Computed values

WRu3 [P-6m2] by the RPA on the bulk modulus (on r2SCAN's orbitals) => B0 (RPA) 316 GPa